1. RuSb contact on ZnO(10-10): r2SCAN with HSE06 band edges (remark: this method failed its lab check) Schottky barrier Φn 0.31 eV, Schottky barrier Φp 2.19 eV
2. CaSi2 contact on Ge(111): r2SCAN with HSE06 band edges Schottky barrier Φn 0.558 eV, Schottky barrier Φp 0.0945 eV
3. 4H-SiC–Sc0.8Al0.2O1.5 interface: r2SCAN with hybrid band edges (remark: a learned potential made the glass; this method failed a lab check: barrier for electrons) conduction band discontinuity (insulator relative to the semiconductor) 0.777 eV
4. GaSb–Nb0.9Zr0.1O2.45 interface: r2SCAN with hybrid band edges (remark: a learned potential made the glass; this method failed its lab check) conduction band discontinuity (insulator relative to the semiconductor) 0.747 eV, valence band discontinuity (hole barrier) 4.116 eV